With DFT (r2SCAN), we obtain for La5IrGa2 (space group Pbam) a number of electrons in occupied 5d states per La atom of 2.1, a mean energy of the filled lanthanum 5d states measured from the Fermi level of -1.62 eV, a number of electrons in occupied 4f states per La atom of 0.1, a mean energy of the filled lanthanum 4f states measured from the Fermi level of -1.46 eV, a number of electrons in occupied 5d states per Ir atom of 7.9 and a mean energy of the filled iridium 5d states measured from the Fermi level of -2.96 eV. With rev-vdW-DF2, we obtain for an As substitutional on Si (9-fold site) in Y3Pt2Si3 (space group Cmcm) (site fraction 1/18) (remark: doubtful: it includes the strain energy of another functional's geometry) a substitution energy of -0.5 eV. With r2SCAN+rVV10, we obtain for KAl3As2S2 (space group I-4m2) a ΔHf of -1.0 eV atom⁻¹. With PET-OMAD-S (machine-learned potential), we obtain for AgPdZnSi2 (space group C2) a G_Hill of 29.24 GPa, a VRH Young's modulus of 80.55 GPa, a mixing enthalpy with respect to C2/m Pd2ZnSi2 and C2/m Ag2ZnSi2 of 13.44 meV atom⁻¹, a Voigt-Reuss-Hill Poisson ratio ν_VRH of 0.377, a polycrystalline longitudinal sound velocity of 4.688 km s⁻¹ and a speed of sound (shear waves, polycrystal) of 2.081 km s⁻¹.